Calculated properties

| crystal | symmetry | theory | remark | result |
|---|---|---|---|---|
| Cu2HgSnSe3S | Cm | r2SCAN+SOC | The undoped crystal's own electrons and holes change the coefficient by 10 μV/K or more up to 10¹⁹ per cm³ at 300 K, up to 10²⁰ at 600 K and up to 10²⁰ at 900 K, and the second set's often at heavier doping and lower temperature too. Those values, of which some even have their sign reversed, hang on the gap, and on giving electrons and holes the same relaxation time. r2SCAN can close a real gap. HSE06 gives these bands a gap of 0.40 eV | intrinsic carrier concentration at 300 K 3e+18 cm⁻³; intrinsic carrier concentration at 600 K 1.2e+19 cm⁻³; intrinsic carrier concentration at 900 K 3.2e+19 cm⁻³ |
| ZnGaAlTe2Se2 | P1 | r2SCAN+SOC | - | intrinsic carrier concentration at 900 K 1e+15 cm⁻³ |
| WMg3N3 | Cmcm | r2SCAN+SOC | The undoped crystal's own electrons and holes change the coefficient by 10 μV/K or more up to 10²⁰ per cm³ at 300 K, up to 10²⁰ at 600 K and up to 10²¹ at 900 K, and the second set's often at heavier doping and lower temperature too. Those values, of which some even have their sign reversed, hang on the overlap, and on giving electrons and holes the same relaxation time. r2SCAN can close a real gap | intrinsic carrier concentration at 300 K 1.4e+20 cm⁻³; intrinsic carrier concentration at 600 K 1.7e+20 cm⁻³; intrinsic carrier concentration at 900 K 2.2e+20 cm⁻³ |
| InSb2S4F | C2/m | r2SCAN+SOC | - | intrinsic carrier concentration at 900 K 2e+16 cm⁻³ |